With DFT-r2SCAN, we obtain for Y2RhIrGa (Imm2) a unscreened plasma energy of free electrons of 3.60 eV, a least unscreened plasma energy over polarisations of 2.47 eV, a lowest plasmon of 12.72 eV, a sunlight absorbed by an opaque piece of 45 %, a daylight through a 10 nm film of 35 % and a width of hyperbolic range of 0.00 eV.

With DFT-r2SCAN, we obtain for NiAs-type TiAs (P63/mmc) a unscreened plasma energy of free electrons of 3.50 eV, a least unscreened plasma energy over polarisations of 2.98 eV, a lowest plasmon of 19.81 eV, a sunlight absorbed by an opaque piece of 51 %, a daylight through a 10 nm film of 29 % and a width of hyperbolic range of 0.00 eV.

With DFT-r2SCAN, we obtain for TaW (Pm-3m) a unscreened plasma energy of free electrons of 8.06 eV, a plasmonic quality −ε1/ε2 at 633 nm of 0.22, a sunlight absorbed by an opaque piece of 36 %, a daylight through a 10 nm film of 29 % and a mean interband ε2 from 800 to 2500 nm of 19.

With DFT-r2SCAN, we obtain for Cu6Zn5 (Immm) a unscreened plasma energy of free electrons of 7.69 eV, a least unscreened plasma energy over polarisations of 7.37 eV, a lowest plasmon of 12.51 eV, a plasmonic quality −ε1/ε2 at 633 nm of 1.9, a sunlight absorbed by an opaque piece of 22 % and a daylight through a 10 nm film of 38 %.